DFT results

Hf₃S₄Te₂ [#164] by rev-vdW-DF2 → unit-cell volume 220.4 Å³, number of atoms in the cell 9
Li₂CaIn [#225] by r2SCAN+rVV10 → unit-cell volume 348.8 Å³, number of formula units Z 4